First-principles data

Within OFR2, half-Heusler ErPdBi is found to have a modulus of elasticity in shear (isotropic) of 43.4 GPa, an E (polycrystalline average) of 113 GPa, an isotropic transverse contraction ratio of 0.300, a single-crystal elastic constant C11 of 147 GPa, a single-crystal elastic constant C12 of 67.0 GPa and a single-crystal elastic constant C13 of 67.0 GPa. Experiment gives it a Young's modulus of 110 GPa (half-Heusler, polycrystal, PEM).
Within r2SCAN shifted to the HSE06 gap, trigonal Cs1 O8 S2 Tl1 (P-3) is found to have a zero-frequency electronic refractive index of 1.68, a high-frequency dielectric constant of 2.81, a n(589 nm) of 1.70, a long-wavelength birefringence of 0.035, a birefringence (λ = 589 nm) of 0.042 and an Abbe number of 32.
Conduction electrons in tetragonal Cs1 Na1 Se1 (P4/nmm) was studied in r2SCAN+SOC, where its (PF/τ)_max (600 K, abs(S) ≥ 100 μV/K) equals 14 ×10¹⁰ W/(m K² s).
Within HSE06, trigonal Br6 In1 Mg1 Rb1 (P312) is found to have a lowest optical phonon frequency at Γ (imaginary shown as negative) of 42.01 cm⁻¹.
Within r²SCAN, Ag_Au in orthorhombic Au1 La2 (Pnma) (sublattice concentration 1/8) is found to have an electronic DOS in a window of about ±0.4 eV centered on the Fermi energy of 0.911 states/eV per atom.
monoclinic Cu1 In1 Mg2 Se4 (Cm) was studied in HSE06+SOC, where its intrinsic conductivity normalised by the scattering time τ along the axis of highest σ at 600 K equals 0.00038 ×10¹⁸ per Ω m s, its intrinsic conductivity normalised by the scattering time τ along the axis of highest σ at 900 K equals 0.018 ×10¹⁸ per Ω m s, its second-largest eigenvalue of the σ/τ tensor at zero doping and 600 K equals 0.00030 ×10¹⁸ per Ω m s, its second-largest eigenvalue of the σ/τ tensor at zero doping and 900 K equals 0.015 ×10¹⁸ per Ω m s, its smallest principal value of intrinsic σ/τ at 600 K equals 0.00017 ×10¹⁸ per Ω m s and its smallest principal value of intrinsic σ/τ at 900 K equals 0.0080 ×10¹⁸ per Ω m s.
Within r2SCAN+U, monoclinic Nb2 O6 U1 (C2/m) is found to have a magnetic moment per atom of 0.00 μ_B/atom.
Within LDA, orthorhombic GaAsO4 (gallium(III) arsenate) (Cmmm) is found to have a shear sound speed (polycrystalline) of 3.807 km s⁻¹ and an elastic-constant Debye temperature T_D of 598.9 K.
Cs2OsCl5F (I4mm) was studied in r2SCAN+rVV10, where its electron effective mass m* equals 36.00 mₑ.
monoclinic C3 Cr4 Ge3 Hf2 (C2/c) was studied in r²SCAN, where its D(E_F) equals 0.47 per eV per atom.
a (010)-oriented orthorhombic Ni3 Pt1 surface (Pmmm) (a half layer of Ni termination above NiPt) was studied in r²SCAN, where its site-projected magnetic moment of the outermost Ni atoms equals 1.03 Bohr magnetons and its site-projected magnetic moment of the outermost Pt atoms equals 0.31 Bohr magnetons.
Within r²SCAN, orthorhombic Pd1 Si1 Sr2 (Amm2) is found to have an average Bader volume per Sr atom of 22.4 Å³, an average Bader volume per Pd atom of 35.4 Å³ and an average Bader volume per Si atom of 34.1 Å³.